First-principles data

r2SCAN meta-GGA gives Zr4Hf2CsSi3Te6 [C2/m] a total spin moment of 0.00 μB per formula unit. r2SCAN+rVV10 predicts that FeKTe2 [I-42d] has a total spin moment of 0.00 μB per formula unit. r2SCAN meta-GGA predicts that Ti3GeC2 [P63/mmc] has a total spin moment of 0.00 μB per formula unit. r2SCAN+rVV10 gives chalcopyrite-type SnZnP2 a total spin moment of 0.00 μB per formula unit. DFT (PBE) predicts that CrMn2Si [Fm-3m] has a total spin moment of 0.00 μB per formula unit. r2SCAN+rVV10 gives Nb2InS4 [R-3m] a total spin moment of 0.00 μB per formula unit. r2SCAN+rVV10 predicts that Mn2Sr2O5 [Pbam] has a total spin moment of 0.00 μB per formula unit. r2SCAN meta-GGA predicts that CaMg3C4O12 [R32] has a total spin moment of 0.00 μB per formula unit.